First-principles data

Task: estimate the HSE06 hybrid DFT result for Al on La's site next to Si on La's site in hexagonal La2O3 (P-3m1).
Answer: ε(2+/+) − E_v 0.77 eV and ε(+/−) − E_v 4.43 eV

Task: estimate the r2SCAN meta-GGA result for orthorhombic Y3Ru2Ge3 (No. 63).
Answer: elastic tensor component C44 58.3 GPa, elastic tensor component C55 61.8 GPa and elastic tensor component C66 73.4 GPa

Task: estimate the PBEsol+DMFT result for rhombohedral TiTaMo2O6 (No. 146).
Answer: largest long-lived d-shell local moment in the paramagnetic state 1.428 Bohr magnetons and max. instantaneous d moment 2.069 Bohr magnetons

Q: What does r2SCAN+rVV10 give for a-SiO2–GeO2–Al2O3 (55.9 mol% SiO2, 36.6 mol% GeO2, 7.5 mol% Al2O3) (remark: a learned potential made the glass)?
A: The minimum thermal conductivity κ_min at 300 K from the Cahill model is 0.93 W m⁻¹ K⁻¹, the high-temperature minimum thermal conductivity (Cahill model) is 1.0 W m⁻¹ K⁻¹, the v_L is 5.05 km s⁻¹ and the shear wave velocity is 3.01 km s⁻¹.